Simulation summary

dititanium monoxide [#63] / DFT (r2SCAN) / volume 12.0 Å³/atom